First-principles data

Compound & Space group & Method & Wire-grid extinction ratio at 248 nm [dB] & Wire-grid transmittance at 248 nm [%] \\
\hline
MgZr$_{4}$N$_{5}$ & I4/m & Meep, on r2SCAN & 21.3 & 52 \\
Zr$_{10}$Al$_{9}$C$_{16}$ & P6$_{3}$mc & Meep, on r2SCAN & 62.5 & 41 \\